Calculated properties

At the r2SCAN+rVV10 level, TeOF2 in Pnma shows a ΔHf of -1.85 eV/atom.
At the r2SCAN level, LiLa2SbO6 in R-3 shows a ΔHf of -2.85 eV/atom.
At the r2SCAN level, Cs2MoO2F4 in Cm shows a ΔHf of -2.81 eV/atom.
At the r2SCAN level, yttrium iridium phosphide (YIrP) in I4_1md shows a ΔHf of -1.34 eV/atom.
At the r2SCAN+rVV10 level, NaAuTe in P21/m shows a ΔHf of -0.55 eV/atom.
At the r2SCAN level, Ti2PtAu in I4/mmm shows a ΔHf of -0.67 eV/atom.
At the r2SCAN+rVV10 level, Na3SbS3 in R3c shows a ΔHf of -1.04 eV/atom.
At the r2SCAN level, LuZn3Ga in I4mm shows a ΔHf of -0.38 eV/atom.
At the r2SCAN level, CaRe2O8 in P-3m1 shows a ΔHf of -2.16 eV/atom.
At the PBEsol level, sodium calcium vanadium oxide (NaCaVO4) in Cmcm shows a ΔHf of -2.66 eV/atom.
According to SevenNet-0 (machine-learned potential), LuYAl2O6 in P4/mmm has a ΔHf of -3.20 eV/atom.
According to r2SCAN, BaNdO(BO3) in P-62m has a ΔHf of -3.23 eV/atom.
According to r2SCAN+rVV10, the In-Sn compound In2Sn17 in C2 has a ΔHf of 0.07 eV/atom.
At the LDA level, hafnium niobium nitride (HfNbN2) in P-6m2 shows a ΔHf of -1.85 eV/atom.
At the r2SCAN+rVV10 level, uranium vanadium oxide (UVO5) in Pbcm shows a ΔHf of -3.03 eV/atom.
At the HSE06+D3 level, KGeIO6 in P312 shows a ΔHf of -1.11 eV/atom.
According to r2SCAN, CdGeO3 ilmenite in R-3 has a ΔHf of -1.63 eV/atom.
According to HSE06, parascandolaite (KMgF3) has a ΔHf of -3.42 eV/atom.
At the PBE level, rhenium phosphide (ReP2) in Pnnm shows a ΔHf of -0.32 eV/atom.
At the r2SCAN level, lithium silver boride (Li4AgB4) in P-3m1 shows a ΔHf of -0.18 eV/atom.
According to r2SCAN, copper gallium aluminum oxide (Cu3Ga4AlO12) in R3 has a ΔHf of -1.63 eV/atom.
At the r2SCAN level, tin selenide (SnSe) in P4_12_12 shows a ΔHf of -0.44 eV/atom. In experiments on SnSe (Pnma), the formation enthalpy is -88.6 kJ/mol.
At the PBEsol level, strontium calcium telluride (Sr3CaTe4) in Pm-3m shows a ΔHf of -1.70 eV/atom.
At the r2SCAN+rVV10 level, Na2Mn3C9Cl8 in P-3m1 shows a ΔHf of -1.04 eV/atom.
According to r2SCAN, sodium yttrium nickel phosphide (NaYNi2P2) in P6_3/mmc has a ΔHf of -0.89 eV/atom.
According to r2SCAN+U, magnesium iron oxide (MgFe2O4) in P2_1/c has a ΔHf of -2.02 eV/atom. Experiment gives MgFe2O4 (magnesioferrite, inverse spinel, Fd-3m) a formation enthalpy of -1427 kJ/mol (298 K).
At the r2SCAN level, the Na-Tl-Bi compound Na5Tl2Bi in R3m shows a ΔHf of -0.29 eV/atom.
According to r2SCAN, rhodium antimonide (Rh2Sb) in Pnma has a ΔHf of -0.37 eV/atom.
At the r2SCAN level, cubic perovskite SrCoO3 shows a ΔHf of -1.94 eV/atom.
According to r2SCAN, BaZrGe3O9 in P-6c2 has a ΔHf of -2.48 eV/atom.
At the r2SCAN+U level, Ni2FeSbO6 in R3 shows a ΔHf of -1.51 eV/atom.
According to r2SCANh, La4Ti3O9S3 in P4/nmm has a ΔHf of -3.29 eV/atom.